Calculated properties

Formula; Space group; Theory; Result
CaCu; #62; r2SCAN; "field gradient Vzz (Ca) -1.91 ×10²¹ V/m²; field gradient's asymmetry (Ca) 0.60; quadrupole coupling size (Ca) 1.88 MHz; highest NQR line (Ca) 0.388 MHz; field gradient Vzz (Cu) -3.05 ×10²¹ V/m²; field gradient's asymmetry (Cu) 0.95"
Mg2HfAu3; #123; r2SCAN; "field gradient Vzz (Mg) 0.05 ×10²¹ V/m²; field gradient's asymmetry (Mg) 0.00; quadrupole coupling size (Mg) 0.264 MHz; highest NQR line (Mg) 0.079 MHz; field gradient's asymmetry (Hf) 0.00"
CoNiPt2; Cmmm; r2SCAN; "field gradient Vzz (Co) 6.20 ×10²¹ V/m²; quadrupole coupling size (Co) 63.0 MHz; highest NQR line (Co) 13.4 MHz; field gradient Vzz (Ni) -1.77 ×10²¹ V/m²"
ordered Rb0.25K0.75TlCl2; #166; r²SCAN+rVV10; "field gradient Vzz (Rb) 0.34 ×10²¹ V/m²; field gradient's asymmetry (Rb) 0.00; quadrupole coupling size (Rb) 1.10 MHz; highest NQR line (Rb) 0.549 MHz; field gradient Vzz (K) -0.196 ×10²¹ V/m²; field gradient's asymmetry (K) 0.46"